DFT results

Cs2NiBr5 [I4mm] was studied in r²SCAN+U+rVV10, where its average nickel spin moment with its induced spin polarisation included equals 1 μ_B. Within r2SCAN meta-GGA, VMoPt2 [Cmmm] is found to have an average vanadium spin moment with its induced spin polarisation included of 0.71 μ_B. Within r2SCAN meta-GGA, tetragonal V$_4$MoMn [P4/mmm] is found to have an average manganese spin moment with its induced spin polarisation included of 2.01 μ_B. Within r2SCAN meta-GGA, cubic Ni$_4$AgIn [F$\bar{4}$3m] is found to have an average nickel spin moment with its induced spin polarisation included of 0.41 μ_B. tetragonal Rb3MnH5 [I4/mcm, no. 140] was studied in r2SCAN meta-GGA, where its average manganese spin moment with its induced spin polarisation included equals 5 μ_B. Within r²SCAN+U, tetragonal FeNbMoO$_6$ [P4$_2$nm] is found to have an average iron spin moment with its induced spin polarisation included of 4 μ_B and an average molybdenum spin moment with its induced spin polarisation included of 1 μ_B. trigonal NaAgCrBr$_6$ [P312] was studied in r2SCAN meta-GGA, where its average chromium spin moment with its induced spin polarisation included equals 2.01 μ_B. ZrCoGe [P4/nmm] was studied in r2SCAN meta-GGA, where its average cobalt spin moment with its induced spin polarisation included equals 0.88 μ_B. Within r²SCAN+rVV10, Fe(C3H6O)2(SCN)2 [P-1] is found to have an average iron spin moment with its induced spin polarisation included of 4 μ_B. Ra2CaReO6 [Fm-3m] was studied in r2SCAN meta-GGA, where its average rhenium spin moment with its induced spin polarisation included equals 0.99 μ_B. cubic Y$_2$V$_2$O$_7$ [Fd$\bar{3}$m] was studied in r²SCAN+U, where its average vanadium spin moment with its induced spin polarisation included equals 1 μ_B. Within r2SCAN meta-GGA, monoclinic K$_4$TcO$_4$ [C2/m] is found to have an average technetium spin moment with its induced spin polarisation included of 1 μ_B. Within r²SCAN+U, orthorhombic EuIrSn$_2$ [Cmcm] is found to have an average europium spin moment with its induced spin polarisation included of 7.07 μ_B. tetragonal Ir$_2$VGa [P4/mmm] was studied in r2SCAN meta-GGA, where its average vanadium spin moment with its induced spin polarisation included equals 0.66 μ_B. V(BF4)F [C2/c] was studied in r²SCAN+U, where its average vanadium spin moment with its induced spin polarisation included equals 3 μ_B. Within r2SCAN meta-GGA, trigonal Sr$_3$Fe$_2$IrO$_9$ [P$\bar{3}$m1] is found to have an average iron spin moment with its induced spin polarisation included of 4.61 μ_B and an average iridium spin moment with its induced spin polarisation included of 3.04 μ_B. orthorhombic CsGdSiS$_4$ [P2$_1$2$_1$2$_1$] was studied in r²SCAN+rVV10, where its average gadolinium spin moment with its induced spin polarisation included equals 7 μ_B. Within r2SCAN meta-GGA, rhombohedral Gd$_6$TeO$_{12}$ [R$\bar{3}$] is found to have an average gadolinium spin moment with its induced spin polarisation included of 7 μ_B. Within r2SCAN meta-GGA, tetragonal YFeRhGe$_2$ [I$\bar{4}$m2] is found to have an average iron spin moment with its induced spin polarisation included of 3.19 μ_B. CaVSeO6 [P-31c] was studied in r2SCAN meta-GGA, where its average vanadium spin moment with its induced spin polarisation included equals 1 μ_B. Within r²SCAN+U+rVV10, monoclinic Na$_2$WCl$_6$ [P2$_1$/c] is found to have an average tungsten spin moment with its induced spin polarisation included of 2 μ_B. monoclinic Cs$_3$K$_2$IrO$_6$ [C2/m] was studied in r2SCAN meta-GGA, where its average iridium spin moment with its induced spin polarisation included equals 1.97 μ_B. Within r²SCAN+U+rVV10, C2H14F4N2O2V [P-1] is found to have an average vanadium spin moment with its induced spin polarisation included of 1 μ_B. KAg2MnBr6 [P1] was studied in r²SCAN+U+rVV10, where its average manganese spin moment with its induced spin polarisation included equals 4 μ_B. Within r²SCAN+U, KCrF6 [R-3] is found to have an average chromium spin moment with its induced spin polarisation included of 1 μ_B. Within r²SCAN+U, tetragonal LiMnInF$_6$ [P4$_2$nm] is found to have an average manganese spin moment with its induced spin polarisation included of 5 μ_B. monoclinic MnP$_2$O$_8$ [C2/c] was studied in r²SCAN+U, where its average manganese spin moment with its induced spin polarisation included equals 3 μ_B. trigonal Rb$_3$CdNi$_2$F$_9$ [P$\bar{3}$m1] was studied in r²SCAN+U, where its average nickel spin moment with its induced spin polarisation included equals 2 μ_B. hexagonal CsMnBr$_3$ [P6$_3$/mmc] was studied in r²SCAN+U+rVV10, where its average manganese spin moment with its induced spin polarisation included equals 5 μ_B. orthorhombic Na$_2$CoCl$_4$ [Pnma] was studied in r²SCAN+U (remark: Some of its fitted couplings may be false, so none of these values can be relied on), where its average cobalt spin moment with its induced spin polarisation included equals 3 μ_B. Within r²SCAN+U, triclinic Sm$_2$Cu(SO$_4$)$_2$(TeO$_3$)$_2$ [P$\bar{1}$] is found to have an average copper spin moment with its induced spin polarisation included of 1 μ_B. Within r²SCAN+rVV10, rhombohedral CrGeTe$_3$ [R$\bar{3}$] is found to have an average chromium spin moment with its induced spin polarisation included of 3 μ_B.